Computed values

* SrPd8Ga4 in I4/mmm: r²SCAN ⟨ε2^inter⟩ (800–2500 nm) 41